First-principles data

Compound  Space group  Method  Remark  Net magnetic moment [μB/formula unit]
Fe2 Ge3 Sc3  Cmcm, orthorhombic  r²SCAN  -  0.00
Lu2 N2 S2 V1  I4₁/acd, tetragonal  r²SCAN  the magnetic order is undecided  1.00
GaCrTaO6  P42nm  r²SCAN  -  2.00
Hf9PdZn3Pb  Amm2  r²SCAN+rVV10  -  0.00
Ag1 C2 Sb1  P1̄, triclinic  r²SCAN+rVV10  -  0.00
Br5 Eu1 Rb2  Pnma, orthorhombic  r²SCAN+rVV10  -  6.0
As1 Bi3 S3 Te3  P1, triclinic  rev-vdW-DF2  -  0.00
Fe1 Ni3 O12 Sr6  R32, rhombohedral  PBE+U  another spin order may be lower  6.01
Cl5 In1 Np1  C2/c, monoclinic  r²SCAN+rVV10  -  0.00
Mn2 Te5 Y2  Cm, monoclinic  r²SCAN+rVV10  -  0.00
K1 Mo3 Te3  P6₃/m, hexagonal  r²SCAN+rVV10  -  0.00
VCl2  C2/m  LDA (VWN)  -  0.00
Cs1 I6 Mn1 Sc1  P312, trigonal  DD-r²SCANH  another spin order may be lower  5.00
Bi1 Te1 U1  P4/nmm, tetragonal  PBEsol+D4  -  2.68
Co6 Ga1 V3 Zn2  Immm, orthorhombic  PBEsol  another spin order may be lower  4.02
Ga1 Te2 Tl1  I4/mcm, tetragonal  PBE  -  0.00
CoMnV5N7  P3m1  r²SCAN  -  0.33
MgCr5S8  F-43m  PBEsol  another spin order may be lower  16.00
Co1 Fe1 Mn1 Pt1  Pmmm, orthorhombic  PBE  another spin order may be lower  8.66
Co3 Mn1  R3̄m, rhombohedral  PBEsol  -  7.87
Ba8Mn2As2O7  R-3m  r²SCAN  -  0.00
Co1 H2 O2  P3̄m1, trigonal  rev-vdW-DF2  other calculations of this phase find no net moment  3.0
O1 Sn1  Cmcm, orthorhombic  r²SCAN+rVV10  -  0.00
ScCo2Sn  Fm-3m  optB88-vdW+SOC  other calculations of this phase find no net moment  1.04